When Zr₃C₂S in P6₃/mmc, No. 194 is calculated with DFT-r2SCAN, the hyperbolic window width is 0.00 eV and the avg. Im ε_inter for λ from 800 to 2500 nm is 31.
When TlBiTeSe in R3m, No. 160 is calculated with DFT-HSE06, the theoretical bandgap is 0.65 eV.
When LiKSO₄ in I-4, No. 82 is calculated with DFT-r2SCAN, the lowest optical-branch frequency at the BZ center (negative for an imaginary mode) is -28.31 cm^-1, the relative permittivity εr (electronic contribution, averaged over directions) is 2.038, the direction-averaged n(0) is 1.428 and the optical birefringence (extraordinary minus ordinary) is -0.005. In experiments on LiKSO4 (II, P63), the size of the birefringence is 0.0006 (at 546.1 nm). In experiments on LiKSO4 (hexagonal, P63), the refractive index is 1.4717 (at 589 nm, along c).
When intermetallic ZrRhPdCu in F-43m, No. 216 is calculated with DFT-r2SCAN, the bare intraband plasma frequency ħω_p is 4.20 eV, the lowest plasmon frequency is 12.93 eV, the solar absorptivity of the opaque material is 42 %, the luminous transmittance T_lum for a 10 nm thin film is 24 % and the avg. Im ε_inter for λ from 800 to 2500 nm is 35.
When interstitial H in SrWON₂ in P1, No. 1 is calculated with r2SCAN with HSE06 band edges, the ε(0/+1) − Ev is 1.40 eV and the Ec − ε(0/+1) is 0.00 eV.
When I4/mmm In(110) on R-3m Bi(01-12), fit 3 is calculated with r2SCAN+rVV10, the work of separation is 0.731 J/m^2, the shortest nearest-neighbor distance across the interface is 3.15 Å and the contact potential is 0.0630 eV.
When Pm-3m YPt3(110) on P-4m2 InGaP2(100) [zincblende (110)] is calculated with r2SCAN+rVV10, the shortest nearest-neighbor distance across the interface is 2.22 Å and the interface dipole is 0.72 eV.
When Y₂NiGe₂ (yttrium nickel germanide) in C2/m, No. 12 is calculated with DFT-r2SCAN, the Y 4d orbital occupancy per atom is 2.1, the DOS-weighted average of E − EF over occupied Y 4d states is -2.30 eV, the Ni 3d orbital occupancy per atom is 8.9, the DOS-weighted average of E − EF over occupied Ni 3d states is -1.90 eV, the Ge 4s orbital occupancy per atom is 1.4 and the DOS-weighted average of E − EF over occupied Ge 4s states is -8.85 eV.
When the (100) surface of BaTeO4 in P21/c (ending in O over Ba) is calculated with DFT-r2SCAN, the specific surface energy is 0.71 J/m^2.
When Ca₃RuO₆ (calcium ruthenium oxide) in R-3, No. 148 (at 600 kelvin) is calculated with DFT-r2SCAN (remark: metallic, and in good metals electrons carry most of the heat; the lattice part leaves out scattering by electrons, so may be too high), the κph ∥ a is 3.5 W m⁻¹ K⁻¹, the b-direction phonon thermal conductivity kph is 3.5 W m⁻¹ K⁻¹ and the lattice thermal conductivity along the c axis is 2.9 W m⁻¹ K⁻¹.
When CsCeS₂Cl in P2₁/m, No. 11 is calculated with r2SCAN+rVV10, the E_f is -2.06 eV atom⁻¹.
We ran DFT-HSE06 on Si-site As in β-Y₂Si₂O₇ in C2/m, No. 12 and found that its ε(-1/+1) − Ev is 3.93 eV, its Ec − ε(-1/+1) is 2.67 eV, its ε(-3/-1) − Ev is 6.02 eV and its Ec − ε(-3/-1) is 0.58 eV.
When the δ-AuSn (0001) surface (top layer half a layer of Sn, then Au) is calculated with DFT-r2SCAN, the specific surface energy is 0.84 J/m^2.
When TeS₂ in C2, No. 5 is calculated with HSE06 + SOC, the Seebeck coefficient α at 900 K without doping is 315 uV/K.
When C₁₄H₆K₂O₁₈Tb₂ in P-1, No. 2 is calculated with DFT-HSE06 (remark: 4f levels left out), the theoretical smallest direct band-gap energy Eg,dir is 4.53 eV.
When La₃AsO₃ in R-3, No. 148 is calculated with DFT-r2SCAN, the in-plane electron effective mass m*ab is 0.49 m₀ and the effective mass of electrons along the crystallographic c axis is 1.0 m₀.